Calculated properties

| crystal | space group | system | theory | remark | thermopower at 600 K for a doping level of 1e+18 cm⁻³ [μV/K] | thermopower at 600 K for a doping level of 1e+19 cm⁻³ [μV/K] | thermopower at 600 K for a doping level of 1e+20 cm⁻³ [μV/K] | thermopower at 600 K for a doping level of 1e+21 cm⁻³ [μV/K] |
|---|---|---|---|---|---|---|---|---|
| Ba3Ti2O7 | Fmm2, No. 42 | electron transport | HSE06 with spin–orbit coupling | - | -658 | -460 | -264 | -82 |
| AgRhS2 | P21/m, No. 11 | electron transport | r2SCAN with spin–orbit coupling | The undoped crystal's own electrons and holes change the coefficient by 10 μV/K or more up to 10¹⁸ per cm³ at 900 K, and the second set's often at heavier doping and lower temperature too. Those values hang on the gap, and on giving electrons and holes the same relaxation time. r2SCAN usually makes a gap too narrow. HSE06 gives these bands a gap of 1.62 eV | -596 | -400 | -210 | -70 |
| Na2PtF6 | P321 | electrons | r2SCAN with spin–orbit coupling | The electrons are so heavy that they may hop rather than move in bands, which the calculation assumes | -880 | -681 | -482 | -282 |
| hafnium carbodiimide | Pbcn, No. 60 | electron transport | HSE06 with spin–orbit coupling | - | -645 | -448 | -262 | -128 |